{"compound": "Sn₅In₆", "space_group": "C2/m, monoclinic", "method": "r2SCAN", "colour CIELAB (L*)": 93, "colour CIELAB (a*)": 0.00, "colour CIELAB (b*)": 0.00, "colour CIELAB (C*)": 0.00}
{"compound": "Pd5ZnP", "space_group": "P4/mmm", "method": "r2SCAN", "colour CIELAB (L*)": 82, "colour CIELAB (a*)": 0.00, "colour CIELAB (b*)": 1, "colour CIELAB (C*)": 1}